Task: estimate the r2SCAN+rVV10 result for HgCd4Te5 [R3m].
Answer: unit-cell volume (hexagonal axes) 1039 Å³ and number of formula units Z 3

Q: What does vdW-DF give for Sn3GeTe4 [Amm2]?
A: The cell volume is 597.8 Å³ and the number of formula units Z is 2.